Calculated properties

Calculations on Al₄Ca₂Ga₃Pd (P4̄m2) with DFT (r2SCAN) (remark: metallic, and in good metals electrons carry most of the heat) yield a ratio of bulk modulus to shear modulus of 1.99, a longitudinal sound velocity of 5.29 km/s, a transverse sound velocity of 2.90 km/s, a Debye velocity of 3.24 km/s, a T_Debye of 358 K and a minimum lattice thermal conductivity of 0.85 W/(m K).

Calculations on CaHf2TeO8 (Cmmm) with DFT (r2SCAN) yield a ratio of bulk modulus to shear modulus of 2.07, a longitudinal sound velocity of 6.58 km/s, a transverse sound velocity of 3.57 km/s, a Debye velocity of 3.98 km/s, a T_Debye of 509 K and a minimum lattice thermal conductivity of 1.4 W/(m K).

Calculations on La3Ir2CuIn3 (P-62m) with DFT (r2SCAN) (remark: metallic, and in good metals electrons carry most of the heat) yield a ratio of bulk modulus to shear modulus of 2.64, a longitudinal sound velocity of 3.74 km/s, a transverse sound velocity of 1.88 km/s, a Debye velocity of 2.11 km/s, a T_Debye of 220 K and a minimum lattice thermal conductivity of 0.51 W/(m K).

Calculations on Ga₂Ir₂Sr (Fddd) with DFT (r2SCAN) (remark: metallic, and in good metals electrons carry most of the heat) yield a ratio of bulk modulus to shear modulus of 2.58, a longitudinal sound velocity of 3.90 km/s, a transverse sound velocity of 1.97 km/s, a Debye velocity of 2.21 km/s, a T_Debye of 240 K and a minimum lattice thermal conductivity of 0.58 W/(m K).

With DFT (r2SCAN), we obtain for Au₂Cu₃Pt (Cmmm) (remark: metallic, and in good metals electrons carry most of the heat) a ratio of bulk modulus to shear modulus of 3.49, a longitudinal sound velocity of 3.98 km/s, a transverse sound velocity of 1.81 km/s, a Debye velocity of 2.04 km/s, a T_Debye of 252 K and a minimum lattice thermal conductivity of 0.72 W/(m K).

Calculations on Mg₅Sr₂Zn₁₂ (R3̄m) with DFT (r2SCAN) (remark: metallic, and in good metals electrons carry most of the heat) yield a ratio of bulk modulus to shear modulus of 1.53, a longitudinal sound velocity of 4.32 km/s, a transverse sound velocity of 2.55 km/s, a Debye velocity of 2.83 km/s, a T_Debye of 317 K and a minimum lattice thermal conductivity of 0.74 W/(m K).

Calculations on La5Sn3Br (P63/mcm) with DFT (r2SCAN) (remark: metallic, and in good metals electrons carry most of the heat) yield a ratio of bulk modulus to shear modulus of 1.68, a longitudinal sound velocity of 3.86 km/s, a transverse sound velocity of 2.23 km/s, a Debye velocity of 2.47 km/s, a T_Debye of 232 K and a minimum lattice thermal conductivity of 0.46 W/(m K).

Calculations on Ta5Sn2Si (I4/mcm) with DFT (r2SCAN) (remark: metallic, and in good metals electrons carry most of the heat) yield a ratio of bulk modulus to shear modulus of 1.98, a longitudinal sound velocity of 4.86 km/s, a transverse sound velocity of 2.67 km/s, a Debye velocity of 2.97 km/s, a T_Debye of 339 K and a minimum lattice thermal conductivity of 0.83 W/(m K).

Calculations on Ba₃Mg₂P₄ (C2/m) with r2SCAN+rVV10 (remark: metallic, and in good metals electrons carry most of the heat) yield a ratio of bulk modulus to shear modulus of 1.54, a longitudinal sound velocity of 4.79 km/s, a transverse sound velocity of 2.83 km/s, a Debye velocity of 3.13 km/s, a T_Debye of 310 K and a minimum lattice thermal conductivity of 0.64 W/(m K).

Calculations on Ho8CoIn3 (P63mc) with DFT (r2SCAN) (remark: metallic, and in good metals electrons carry most of the heat) yield a ratio of bulk modulus to shear modulus of 1.69, a longitudinal sound velocity of 3.38 km/s, a transverse sound velocity of 1.94 km/s, a Debye velocity of 2.16 km/s, a T_Debye of 216 K and a minimum lattice thermal conductivity of 0.46 W/(m K).

Calculations on V2Ru (I4/mmm) with DFT (r2SCAN) (remark: metallic, and in good metals electrons carry most of the heat) yield a ratio of bulk modulus to shear modulus of 2.23, a longitudinal sound velocity of 6.89 km/s, a transverse sound velocity of 3.65 km/s, a Debye velocity of 4.08 km/s, a T_Debye of 514 K and a minimum lattice thermal conductivity of 1.4 W/(m K).

Calculations on ordered Ba₀.₁₂₅Sr₀.₃₇₅Ca₀.₅ (Pmn2₁) with DFT (r2SCAN) (remark: metallic, and in good metals electrons carry most of the heat) yield a ratio of bulk modulus to shear modulus of 2.27, a longitudinal sound velocity of 3.05 km/s, a transverse sound velocity of 1.61 km/s, a Debye velocity of 1.80 km/s, a T_Debye of 144 K and a minimum lattice thermal conductivity of 0.25 W/(m K).

With DFT (r2SCAN), we obtain for AlAu₈ (I4/mmm) (remark: metallic, and in good metals electrons carry most of the heat) a ratio of bulk modulus to shear modulus of 9.59, a longitudinal sound velocity of 3.18 km/s, a transverse sound velocity of 0.96 km/s, a Debye velocity of 1.10 km/s, a T_Debye of 127 K and a minimum lattice thermal conductivity of 0.43 W/(m K).

Calculations on CaCu₂GaZn (Imm2) with DFT (r2SCAN) (remark: metallic, and in good metals electrons carry most of the heat) yield a ratio of bulk modulus to shear modulus of 4.62, a longitudinal sound velocity of 4.12 km/s, a transverse sound velocity of 1.69 km/s, a Debye velocity of 1.91 km/s, a T_Debye of 219 K and a minimum lattice thermal conductivity of 0.62 W/(m K).

Calculations on LaNi2Al (P63/mmc) with DFT (r2SCAN) (remark: metallic, and in good metals electrons carry most of the heat) yield a ratio of bulk modulus to shear modulus of 2.50, a longitudinal sound velocity of 4.58 km/s, a transverse sound velocity of 2.34 km/s, a Debye velocity of 2.62 km/s, a T_Debye of 295 K and a minimum lattice thermal conductivity of 0.74 W/(m K).

With DFT (r2SCAN), we obtain for GaLiN₂Sr (C2/m) a ratio of bulk modulus to shear modulus of 1.48, a longitudinal sound velocity of 6.07 km/s, a transverse sound velocity of 3.62 km/s, a Debye velocity of 4.01 km/s, a T_Debye of 508 K and a minimum lattice thermal conductivity of 1.3 W/(m K).

Calculations on Al₅Cu₅Y₂ (Pmmm) with DFT (r2SCAN) (remark: metallic, and in good metals electrons carry most of the heat) yield a ratio of bulk modulus to shear modulus of 1.45, a longitudinal sound velocity of 6.27 km/s, a transverse sound velocity of 3.76 km/s, a Debye velocity of 4.16 km/s, a T_Debye of 491 K and a minimum lattice thermal conductivity of 1.2 W/(m K).

Calculations on CoLi₆O₄ (P4₂/nmc) with r2SCAN+U yield a ratio of bulk modulus to shear modulus of 1.53, a longitudinal sound velocity of 7.95 km/s, a transverse sound velocity of 4.69 km/s, a Debye velocity of 5.20 km/s, a T_Debye of 748 K and a minimum lattice thermal conductivity of 2.2 W/(m K).

With DFT (r2SCAN), we obtain for Al₃Sc₂V (R3̄m) (remark: metallic, and in good metals electrons carry most of the heat) a ratio of bulk modulus to shear modulus of 1.31, a longitudinal sound velocity of 7.53 km/s, a transverse sound velocity of 4.63 km/s, a Debye velocity of 5.11 km/s, a T_Debye of 579 K and a minimum lattice thermal conductivity of 1.4 W/(m K).

With r2SCAN+U, we obtain for CoGeO₄Zn (P4₁22) a ratio of bulk modulus to shear modulus of 2.39, a longitudinal sound velocity of 6.99 km/s, a transverse sound velocity of 3.63 km/s, a Debye velocity of 4.06 km/s, a T_Debye of 554 K and a minimum lattice thermal conductivity of 1.7 W/(m K).

Calculations on Mg₃Rh₄Sn (P4/mmm) with DFT (r2SCAN) (remark: metallic, and in good metals electrons carry most of the heat) yield a ratio of bulk modulus to shear modulus of 1.78, a longitudinal sound velocity of 5.55 km/s, a transverse sound velocity of 3.14 km/s, a Debye velocity of 3.50 km/s, a T_Debye of 421 K and a minimum lattice thermal conductivity of 1.1 W/(m K).

Calculations on Fe₃Si₂V (P3̄m1) with DFT (r2SCAN) (remark: metallic, and in good metals electrons carry most of the heat) yield a ratio of bulk modulus to shear modulus of 1.67, a longitudinal sound velocity of 7.79 km/s, a transverse sound velocity of 4.49 km/s, a Debye velocity of 4.99 km/s, a T_Debye of 673 K and a minimum lattice thermal conductivity of 1.9 W/(m K).

Calculations on As₄NiRu (P2/m) with DFT (r2SCAN) (remark: metallic, and in good metals electrons carry most of the heat) yield a ratio of bulk modulus to shear modulus of 1.81, a longitudinal sound velocity of 5.50 km/s, a transverse sound velocity of 3.10 km/s, a Debye velocity of 3.45 km/s, a T_Debye of 403 K and a minimum lattice thermal conductivity of 1.0 W/(m K).

With r2SCAN+rVV10, we obtain for tetragonal AgI a ratio of bulk modulus to shear modulus of 2.74, a longitudinal sound velocity of 2.04 km/s, a transverse sound velocity of 1.01 km/s, a Debye velocity of 1.14 km/s, a T_Debye of 108 K and a minimum lattice thermal conductivity of 0.23 W/(m K). Measurements on AgI (B3, F-43m) find a transverse speed of sound of 0.86 km/s (polycrystal). Measurements on AgI (phase not stated) find a longitudinal speed of sound of 2.29 km/s (298 K) and a Debye temperature of 134 K.